DFT results

According to GGA-PBEsol, B5N3As2 in Imm2 has a softest optical mode frequency at q = 0 (negative if unstable) of 178.7 cm^-1, an average linear thermal expansion coefficient at 300 K of 4.311 10⁻⁶/K, a thermodynamic Grüneisen parameter γ_th at 300 K of 1.026, a constant-pressure heat capacity at 300 K of 135.9 J/(mol K) and a S(298.15 K) of 94.34 J/(mol K).

At the PET-OMAD-S (machine-learned potential) level, Nb6BiSb in Pm-3 shows an average linear thermal expansion coefficient at 300 K of 8.273 10⁻⁶/K, a thermodynamic Grüneisen parameter γ_th at 300 K of 1.883, a constant-pressure heat capacity at 300 K of 192.80 J/(mol K) and a S(298.15 K) of 273.12 J/(mol K).

According to r2SCAN+rVV10, Ba2Sn3Bi4 in P-1 has a distance to the convex hull of 60 meV per atom, a cohesive energy per atom of 3.27 eV/atom, a DOS at E_F of 0.48 per eV per atom, an unenhanced Sommerfeld coefficient γ of 10.17 mJ/(mol K²), a ρ_calc of 7.66 g/cc and a formation enthalpy with spin-orbit coupling of -0.499 eV/atom.

At the r2SCAN+rVV10 level, Sr2Pt2Bi in C2/c shows a distance to the convex hull of 89 meV per atom, a cohesive energy per atom of 4.62 eV/atom, a DOS at E_F of 0.48 per eV per atom, an unenhanced Sommerfeld coefficient γ of 5.70 mJ/(mol K²), a ρ_calc of 10.15 g/cc and a formation enthalpy with spin-orbit coupling of -0.825 eV/atom.

According to PBEsol+DMFT, HfW2VC4 in P4/mmm has a γ of 10.288 mJ/(mol K²).

At the r²SCAN level, TiNbP2 in P-3m1 shows a distance to the convex hull of 99 meV per atom, a cohesive energy per atom of 5.58 eV/atom, a DOS at E_F of 0.64 per eV per atom, an unenhanced Sommerfeld coefficient γ of 6.04 mJ/(mol K²) and a ρ_calc of 5.27 g/cc.

According to r2SCAN+rVV10, Nb2S in P4/nmm has a distance to the convex hull of 33 meV per atom, a cohesive energy per atom of 6.33 eV/atom, a DOS at E_F of 0.68 per eV per atom, an unenhanced Sommerfeld coefficient γ of 4.80 mJ/(mol K²) and a ρ_calc of 7.03 g/cc.

At the r²SCAN level, DyNiB4 in I4/mmm shows a C_v(50 K) of 13.8 J/(mol K), a C_v(100 K) of 36.0 J/(mol K), a C_v(200 K) of 72.0 J/(mol K), a C_v(298 K) of 97.2 J/(mol K), a C_v(600 K) of 130.8 J/(mol K) and a C_v(1000 K) of 142.2 J/(mol K).

At the r²SCAN level, SrAu6Al3 in P1 shows a distance to the convex hull of 74 meV per atom, a cohesive energy per atom of 3.77 eV/atom, a DOS at E_F of 0.30 per eV per atom, an unenhanced Sommerfeld coefficient γ of 7.0 mJ/(mol K²), a ρ_calc of 11.08 g/cc and a formation enthalpy with spin-orbit coupling of -0.473 eV/atom.

At the PBEsol+DMFT level, FeCo5Pd in R3m (-0.8% uniaxial strain along [11-20]) shows a γ of 101.50 mJ/(mol K²).

According to PBEsol+DMFT, HfV3CN2 in Imm2 (on the lattice of HfNb3CN2) has a γ of 24.738 mJ/(mol K²).

At the PET-OMAD-S (machine-learned potential) level, Mo3Al5 in Cmmm shows a softest optical mode frequency at q = 0 (negative if unstable) of 145.6 cm^-1, an average linear thermal expansion coefficient at 300 K of 10.31 10⁻⁶/K, a thermodynamic Grüneisen parameter γ_th at 300 K of 1.999, a constant-pressure heat capacity at 300 K of 179.84 J/(mol K) and a S(298.15 K) of 198.00 J/(mol K).